Simulation summary

According to r2SCAN+rVV10, V3Se5 [P-1] has a formation energy of -0.96 eV atom⁻¹. At the r²SCAN level, the (0001) surface of Tb3Co11B4 [P6/mmm] (ending in 3 Co over TbB2, 3 Co and TbB2) shows an E_vac − EF of 4.56 eV. At the HSE level, SrMnF4 [I4/mcm] shows a largest unsigned sphere-projected magnetic moment among manganese sites of 4.23 Bohr magnetons. At the r²SCAN level, WAs2 [C2/m] shows a ħω_p of 3.08 eV, an rms Fermi velocity ⟨v_F²⟩^(1/2) of 4.28 ×10⁵ m/s, a ρ0λ product of 23.7 ×10⁻¹⁶ Ω m², an ωp,min of 2.21 eV, a Drude plasma energy (maximum over directions) of 4.12 eV and a best-axis ρλ of 14.7 ×10⁻¹⁶ Ω m². At the r²SCAN level, CrMnGaC [P-6m2] shows a formation energy of -0.13 eV atom⁻¹. According to r²SCAN, cesium hexafluoroaluminate (Cs3AlF6) [R-3] has a Vzz at the Al nucleus of 0.008 ×10²¹ V/m², an EFG asymmetry parameter η at the Al site of 0.00, a magnitude of the Al quadrupole coupling constant of 0.028 MHz, a frequency of the uppermost Al NQR line of 0.008 MHz, a Vzz at the F nucleus of 5.37 ×10²¹ V/m² and an EFG asymmetry parameter η at the F site of 0.04. According to r²SCAN, NbV2Al [P4/mmm] has an imaginary part of the interband dielectric function at 0.5 eV of 18, an imaginary part of the interband dielectric function at 0.75 eV of 26, an imaginary part of the interband dielectric function at 1 eV of 37, an imaginary part of the interband dielectric function at 1.25 eV of 30, an imaginary part of the interband dielectric function at 1.5 eV of 29 and an imaginary part of the interband dielectric function at 2 eV of 28. At the HSE level, Mn5Ge [P-3m1] shows a bulk elastic modulus of 59 GPa. At the r2SCAN+rVV10 level, Cs2Sc2Sb2S [I4/mmm] shows a bulk elastic modulus of 30 GPa. At the r2SCAN+rVV10 level, calcium diantimonide (CaSb2) [C2/m] shows a mass per unit volume of 5.11 g/cm3, a decomposition energy ΔEd (compound minus competing phases) of 102 meV per atom, an atomisation energy per atom of 3.23 eV atom⁻¹ and a density of states at the Fermi level of 0.32 per eV per atom. According to r2SCANh, Sr8Hf7WN16 [C2/m] has an atomic volume of 14.0 Å³ per atom. At the r2SCAN+rVV10 level, BiThTe [P4/nmm] shows an occupation n_6s per Bi atom of 1.7, a centroid of the occupied Bi 6s PDOS (EF = 0) of -11.39 eV, an occupation n_6p per Bi atom of 3.2, a centroid of the occupied Bi 6p PDOS (EF = 0) of -3.29 eV, an occupation n_6d per Th atom of 2.6 and an occupation n_5f per Th atom of 0.6.